DFT results

Crystal; Space group; Method; Unit cell volume [Å³]; Number of atoms in the cell
Li2TlPS4; I-42m; r2SCAN+rVV10; 340.2; 16